Computed values

VPd (P4/nmm)
functional: DFT-r2SCAN
cell volume: 56.56 Å³
number of formula units Z: 2
volume per atom: 14.14 Å³

trigonal WMoS₂Te₂ (P3m1, No. 156)
functional: DFT (LDA)
volume of the conventional unit cell: 120.7 Å³
number of formula units Z: 1

orthorhombic Ca₂Ni₃Si₅ (Ibam, No. 72)
functional: DFT-r2SCAN
unit-cell volume: 605.6 Å³
number of atoms in the cell: 40

monoclinic HfGeTe₄ (P2₁/m, No. 11)
functional: rev-vdW-DF2
unit-cell volume (24 atoms): 787.9 Å³

monoclinic C₅H₄Br₂OS₂ (C2/c, No. 15)
functional: SevenNet-0+D3(BJ) (machine-learned potential)
unit cell volume: 810.1 Å³
number of formula units Z: 4

thiospinel FeCr₂S₄
functional: vdW-DF3-opt2
unit-cell volume: 941.9 Å³
number of atoms in the cell: 56
volume per atom: 16.82 Å³

orthorhombic HfVN₂ (Pmmn, No. 59)
functional: DFT-PBE
volume of the conventional unit cell (8 atoms): 81.65 Å³

hexagonal NaPdSb (P6₃/mmc, No. 194)
functional: DFT-r2SCAN
unit cell volume: 118.8 Å³
number of atoms in the cell: 6

BaMg2Bi2O8 (R-3)
functional: r²SCAN+D3(BJ)-ATM
unit-cell volume (hexagonal axes, Z = 3): 561.3 Å³

tetragonal Fe₃Pd₄ (I4/mmm, No. 139)
functional: DFT-r2SCAN
unit-cell volume (14 atoms): 194.3 Å³

tetragonal PbSe₂ (I4/mcm, No. 140)
functional: DFT-PBEsol
cell volume V (Z = 4): 314.0 Å³

Ba8IrZn2 (C2/m)
functional: r²SCAN+rVV10
unit cell volume (Z = 2): 1095 Å³
volume per atom: 49.77 Å³

rhombohedral Y₄Rh₉Si₅ (R-3m, No. 166)
functional: DFT-r2SCAN
volume of the conventional unit cell (hexagonal axes, 54 atoms): 879.1 Å³

cubic Li₃Zn (Fm-3m, No. 225)
functional: r²SCAN+D3(BJ)-ATM
unit cell volume: 252.6 Å³
number of atoms in the cell: 16

beta-NiAl
functional: MEAM (force field)
unit cell volume (Z = 1): 23.81 Å³

trigonal MgZn₂Te₃ (P3m1, No. 156)
functional: DFT-PBEsol
unit cell volume: 177.8 Å³
number of formula units Z: 1

bct Si (I4/mmm, No. 139)
functional: DFT-r2SCAN
volume of the unit cell (8 atoms): 169.8 Å³

orthorhombic CoNiGeSi (Pmc2₁, No. 26)
functional: DFT-r2SCAN
unit cell volume: 99.04 Å³
number of atoms in the cell: 8
volume per atom: 12.38 Å³

B2 TiZn (Pm-3m)
functional: DFT-r2SCAN
volume of the unit cell: 30.42 Å³
number of formula units Z: 1
volume per atom: 15.21 Å³

monoclinic Y₂Sc₂AlInAs₆ (P2/m, No. 10)
functional: DFT-PBEsol
unit cell volume: 258.6 Å³
number of formula units Z: 1

KTlCl2 (P4/mmm)
functional: DFT-PBE
unit cell volume (Z = 1): 134.6 Å³

cubic GeTe (Fm-3m, No. 225)
functional: DFT-r2SCAN
volume of the conventional unit cell: 214.9 Å³
number of formula units Z: 4

MgZn2SSe2 (P3m1)
functional: PBE0
cell volume V: 111.1 Å³
number of atoms in the cell: 6
volume per atom: 18.52 Å³

hexagonal Co₂Si (P6₃/mmc, No. 194)
functional: SevenNet-0 (machine-learned potential)
unit cell volume (Z = 2): 63.84 Å³
volume per atom: 10.64 Å³